Compound; Space group; System; Functional; Mean isomer shift against InSb [mm/s]
Sb2PoSe2; R3m, No. 160; 121Sb Mössbauer parameters; r2SCAN+rVV10; -6.64
Li3NaCs2Sb2; Pm, No. 6; 121Sb Mössbauer parameters; r2SCAN+rVV10; 1.48
Sb4O2S3; P-1; 121Sb Mössbauer spectrum; r2SCAN+rVV10; -4.18
U3ScSb5; P63/mcm; 121Sb Mössbauer spectrum; r2SCAN+rVV10; 0.66